Computed values

## Pa3VSb5 (P63/mcm)
r2SCAN+rVV10 results
density ρ: 10.02 g/cc
signed distance to the hull of all other phases (positive above): -20 meV per atom
crystal binding energy relative to isolated atoms: 5.00 eV atom⁻¹
DOS(EF): 0.47 per eV per atom

## LiCl·H2O (Cmcm)
r2SCAN+rVV10 results
density ρ: 1.86 g/cc
signed distance to the hull of all other phases (positive above): -6 meV per atom
crystal binding energy relative to isolated atoms: 3.61 eV atom⁻¹
lab value: LiCl(H2O) (tetragonal): density 1.73 g/cm³